When trisilver tetroxide (Cmmm) is calculated with r²SCAN, the unit cell volume is 185.4 Å³, the number of formula units Z is 2 and the volume per atom is 13.24 Å³.